DFT results

Crystal & Space group & Functional & Result \\
\hline
calcite-type GaBO$_3$ & - & MACE-MPA-0 (machine-learned potential) & unit cell volume (hexagonal axes) 269.0 Å³; number of atoms in the cell 30 \\
orthorhombic GaAl$_5$P$_6$ & Pmm2, no. 25 & MACE-MPA-0 (machine-learned potential) & unit cell volume (12 atoms) 248.7 Å³; volume per atom 20.73 Å³ \\
rhombohedral LaZrSe$_2$ & R$\bar{3}$m, no. 166 & DFT (r2SCAN) & unit cell volume (hexagonal axes) 288.4 Å³; number of formula units Z 3; volume per atom 24.03 Å³ \\
tetragonal LiFeP & P4/nmm, no. 129 & DFT (r2SCAN) & unit cell volume 83.94 Å³; number of formula units Z 2 \\
orthorhombic ZnSiO$_3$ & Amm2, no. 38 & hybrid DFT (HSE06) & unit cell volume 131.0 Å³; number of atoms in the cell 10; volume per atom 13.10 Å³ \\
Co & Pm-3n & DFT (PBEsol) & unit cell volume (8 atoms) 85.02 Å³ \\
CrB-type HfAl & - & DFT (r2SCAN) & unit cell volume (Z = 4) 150.2 Å³ \\
tetragonal LaAlO & P4/nmm, no. 129 & N12 & unit cell volume (Z = 2) 128.8 Å³ \\
monoclinic HgMgZn$_4$S$_4$Se$_2$ & Cm, no. 8 & DFT (PBE) & unit cell volume 546.7 Å³; number of formula units Z 2 \\
KIn2AsSe2 & R3m & r2SCAN+rVV10 & unit cell volume (hexagonal axes) 556.0 Å³; number of formula units Z 3; volume per atom 30.89 Å³ \\
PdO2 & R-3m & r2SCAN+rVV10 & unit cell volume (hexagonal axes) 102.6 Å³; number of formula units Z 3 \\
monoclinic Ti$_2$PSe$_2$ & C2/m, no. 12 & HSE06+D3(BJ) & unit cell volume (Z = 2) 176.0 Å³ \\
Pd8SiGe3 & P-6m2 & SevenNet-l3i5 (machine-learned potential) & unit cell volume 182.2 Å³; number of formula units Z 1 \\
monoclinic Sr$_2$HfH$_8$ & C2/m, no. 12 & DFT (r2SCAN) & unit cell volume 279.9 Å³; number of formula units Z 2 \\
cubic VCoCuAl & F$\bar{4}$3m, no. 216 & DFT (r2SCAN) & unit cell volume (16 atoms) 194.1 Å³ \\
tetragonal Ag$_2$HgO$_2$ & I4/mmm, no. 139 & DFT (PBE) & unit cell volume (10 atoms) 166.0 Å³ \\